Simulation summary

Crystal & Space group & Theory & G-modulus [GPa] & Young modulus [GPa] & Poisson ratio & Mass density [g/cc] & Bulk modulus [GPa] & A$_U$ \\
\hline
VTe$_4$ (vanadium telluride) & P4/nbm & r²SCAN+rVV10 & 15.7 & 41.3 & 0.32 & 6.57 & 28.2 & 22 \\